First-principles data

Within DFT-r2SCAN, Ta3Mo8 (C2/m) is found to have an ε_2 at 3 eV excluding the intraband (Drude) term of 23 and an ε_2 at 5 eV excluding the intraband (Drude) term of 21.
non-crystalline SiAsTe (atomic ratio Si:As:Te = 10:15:75) was studied in r²SCAN+rVV10 (remark: a learned potential made the glass), where its mean Z*_As equals 0.96 e, its mean Z*_Si equals 1.96 e and its mean Z*_Te equals -0.43 e.
Bi3HfNbO9 (P21) was studied in DFT-r2SCAN, where its spontaneous polarization P_s equals 54.6 μC/cm2, its upper bound on the polarization switching barrier equals 30.6 meV/atom, its polar double-well depth (upper bound) equals 30.6 meV/atom, its upper bound on the theoretical polarization switching field equals 9.7 MV/cm and its total-energy difference E(nonpolar reference) − E(polar) equals 30.6 meV/atom.
ZrAgAl (Pnma) was studied in DFT-r2SCAN, where its ε_2 at 3 eV excluding the intraband (Drude) term equals 11 and its ε_2 at 5 eV excluding the intraband (Drude) term equals 9.9.
Holes in potassium orthonitrate (K3NO4) (Pnma) was studied in HSE06 + spin-orbit coupling (remark: The holes are so heavy that they may hop rather than move in bands, which the calculation assumes), where its 900 K Seebeck coefficient when doped to 1e+18 carriers per cubic centimeter equals 894 μV/K, its 900 K Seebeck coefficient when doped to 1e+19 carriers per cubic centimeter equals 696 μV/K, its 900 K Seebeck coefficient when doped to 1e+20 carriers per cubic centimeter equals 498 μV/K and its 900 K Seebeck coefficient when doped to 1e+21 carriers per cubic centimeter equals 298 μV/K.
Within DFT-r2SCAN, YTa3O9 (P1) is found to have a K/G of 2.15, a longitudinal sound velocity of 6.06 km/s, a S-wave velocity V_S of 3.25 km/s, a mean sound speed of 3.63 km/s, a Debye characteristic temperature of 453 K and a κ_min of 1.2 W/(m K).
Within DFT-r2SCAN, CaCu2Ga2 (P4/nmm) is found to have a calcium electric field gradient (V_zz) of 0.72 ×10²¹ V/m², an EFG asymmetry parameter η at the Ca site of 0.00, an unsigned quadrupole coupling constant (QCC) of Ca of 0.707 MHz and a position of the highest-frequency peak in the calcium NQR spectrum of 0.152 MHz.
Within r²SCAN+rVV10, BaLaSb2S6 (P21/c) is found to have a VBM-referenced center of mass of the occupied Sb 5s partial DOS of -8.42 eV, an antimony 5p occupation number per atom of 2.4, a sulfur 3p occupation number per atom of 4.7 and a VBM-referenced center of mass of the occupied S 3p partial DOS of -2.74 eV.
Within DFT-PBEsol, InBiO4 (Cmmm) (remark: doubtful: two programs disagree under PBEsol) is found to have a softest optical mode frequency at q = 0 (negative if unstable) of 53.41 1/cm.
La4Ni3Zn (Pmm2) was studied in r²SCAN+DMFT at 600 K with a fixed double counting, where its magnetic-ion contribution to the states at the poorer edge of the DMFT gap (0 if there is no gap or a wide band sets it) equals 0.00 %.
Within r²SCAN+U, Na2MoF6 (P42/mnm) is found to have a ⟨μ_spin(Mo)⟩ including induced moments of 2 μ_B.
Within r²SCAN + spin-orbit coupling, conduction electrons in ordered W0.5Mo0.5Se2 (P-3m1) (remark: The undoped crystal's own electrons and holes change the coefficient by 10 μV/K or more up to 10¹⁸ per cm³ at 900 K, and the second set's often at heavier doping and lower temperature too. Those values hang on the gap, and on giving electrons and holes the same relaxation time. r2SCAN usually makes a gap too narrow. HSE06 gives these bands a gap of 1.31 eV) is found to have a 600 K Seebeck coefficient when doped to 1e+18 carriers per cubic centimeter of -685 μV/K, a 600 K Seebeck coefficient when doped to 1e+19 carriers per cubic centimeter of -487 μV/K, a 600 K Seebeck coefficient when doped to 1e+20 carriers per cubic centimeter of -292 μV/K and a 600 K Seebeck coefficient when doped to 1e+21 carriers per cubic centimeter of -120 μV/K.